Calculated properties

compound, space group, case, functional, carrier drift mobility in the a direction at 300 K [cm2/V·s], drift mobility along the c axis at 300 K [cm2/V·s]
hexagonal CdTe, -, holes, PBEsol on HSE06 bands + spin-orbit coupling, 110, 66
1T-SnSe2, P-3m1, electrons, PBEsol on HSE06 bands, 100, 75